r2SCAN meta-GGA run on ScNiRuGa [#216] finished: plasma frequency ω_p = 2.86 eV, rms band velocity at the Fermi level = 4.47 ×10⁵ m/s, ρλ = 30.7 ×10⁻¹⁶ Ω m²
r2SCAN meta-GGA run on NbPd2 [#71] finished: ρλ along the worst axis = 15.6 ×10⁻¹⁶ Ω m²
r²SCAN+rVV10 run on LaIn2Sb [#123] finished: volume-normalized absorption cross section of a small nanosphere in water (400–700 nm) = 18 μm²/μm³, volume-normalized absorption cross section of a small nanosphere in water (700–1350 nm) = 3.2 μm²/μm³
r²SCAN+rVV10 run on glassy (ZnO)0.8(HfO2)0.2 (remark: a learned potential made the glass) finished: phonon heat capacity C_v(100 K) in the harmonic approximation = 0.197 kJ/(kg K), phonon heat capacity C_v(150 K) in the harmonic approximation = 0.276 kJ/(kg K), phonon heat capacity C_v(200 K) in the harmonic approximation = 0.336 kJ/(kg K), phonon heat capacity C_v(250 K) in the harmonic approximation = 0.379 kJ/(kg K), phonon heat capacity C_v(300 K) in the harmonic approximation = 0.409 kJ/(kg K), phonon heat capacity C_v(400 K) in the harmonic approximation = 0.447 kJ/(kg K)
r²SCAN with HSE06 band edges run on ordered CuIn0.5Al0.5Se2 [#82], selenium-site vacancy, in the growth that favours it most finished: defect formation energy ΔH_D,q (q = +2, E_F = E_V) = 1.36 eV, defect formation energy ΔH_D,q (q = +1, E_F = E_V) = 2.48 eV, defect formation energy ΔH_D,q (q = 0, E_F = E_V) = 1.88 eV, defect formation energy ΔH_D,q (q = -1, E_F = E_V) = 3.70 eV, defect formation energy ΔH_D,q (q = -2, E_F = E_V) = 5.14 eV
r2SCAN meta-GGA run on BaScO(AsO4) [#15] (remark: elastically unstable) finished: C46 = 20.1 GPa
r2SCAN meta-GGA run on CaSnO2S [#99] finished: 3p-projected electron count per S site in the occupied bands = 5.0, mean energy of the filled sulfur 3p states measured from the valence band edge = -1.35 eV
r2SCAN meta-GGA run on Mg3NiGa3 [#12] finished: C44 = 28.8 GPa, C55 = 37.8 GPa, C66 = 24.2 GPa, C15 = 2.5 GPa, C25 = 4.6 GPa, C35 = 1.1 GPa
r²SCAN+rVV10 run on Ag2SnTeS2 [#36] finished: volume per atom = 26.7 Å^3/atom
r2SCAN meta-GGA run on Sc2Fe2Si2C [#12] finished: elastic shear modulus = 89.9 GPa, Young's modulus E = 225 GPa, Poisson's ratio ν = 0.25, density = 4.71 g/cm^3, K = 151 GPa, universal anisotropy index (5G_V/G_R + K_V/K_R − 6) = 0.36
MACE-MPA-0 (machine-learned potential) run on Co6Cu [#12] finished: incompressibility = 191 GPa
r2SCAN meta-GGA run on NaCrVSe4 [#6] finished: T_C = 273 K, T_MFA = 439 K, Weiss temperature = 347 K, width of the magnon spectrum = 276 meV, spin-wave stiffness coefficient = 166 meV Å², exchange stiffness A = 1.6 pJ/m